Mn3Fe(PO4)4 (Cm) | r2SCAN+U | unit cell volume 1101 Å³ | number of atoms in the cell 96
L21 Cu₂NiSn | PBE | unit cell volume (16 atoms) 224.6 Å³
Bi1 In1 O6 Sr2 (C2/m, monoclinic) | PBEsol | unit cell volume (Z = 2) 283.7 Å³ | volume per atom 14.19 Å³
Ga1 In1 O3 (Cm, monoclinic) | r2SCAN+D3(BJ) | unit cell volume (20 atoms) 238.3 Å³ | volume per atom 11.92 Å³
Au1 Ga1 Pt1 (Imm2, orthorhombic) | r2SCAN | unit cell volume 310.7 Å³ | number of atoms in the cell 18
Ni1 Ru1 Y2 (P4/mmm, tetragonal) | HSE12 | unit cell volume (Z = 1) 77.17 Å³
NiAs-type IrSn (P6₃/mmc, hexagonal) | RPBE | unit cell volume (4 atoms) 80.72 Å³ | volume per atom 20.18 Å³
manganese thiochromite (P1̄, triclinic) | PET-OMat-S (machine-learned potential) (remark: doubtful) | unit cell volume (7 atoms) 123.2 Å³
Al1 Hf1 Pd6 (Amm2, orthorhombic) | MACE-MPA-0 (machine-learned potential) | unit cell volume (Z = 6) 753.2 Å³
Cl1 Cs2 N3 (P4/mbm, tetragonal) | PBEsol+D3(BJ) | unit cell volume (12 atoms) 288.8 Å³
Ge1 In2 Te4 (R3̄m, rhombohedral) | rev-vdW-DF2 | unit cell volume (hexagonal axes, Z = 3) 631.5 Å³
scheelite-type CaMoO4 (I41/a) | HSE06 | unit cell volume 315.6 Å³ | number of atoms in the cell 24